First-principles data

| Compound | Symmetry | Method | Result |
|---|---|---|---|
| trigonal Hf3VMn8 | P3m1 | DFT (r2SCAN) | energy above the convex hull 49 meV/atom; cohesive energy of the solid 4.27 eV atom⁻¹; D(EF) 0.47 per eV per atom; Sommerfeld parameter γ from the bare DOS at EF 13.2 mJ/(mol K²); D_calc 9.20 g/cm^3; energy of formation including the spin-orbit interaction -0.138 eV atom⁻¹ |
| Pd2MnIn | Fm-3m | DFT (r2SCAN) | energy above the convex hull 0.0 meV/atom; cohesive energy of the solid 4.02 eV atom⁻¹; D(EF) 0.41 per eV per atom; Sommerfeld parameter γ from the bare DOS at EF 3.84 mJ/(mol K²); D_calc 9.80 g/cm^3 |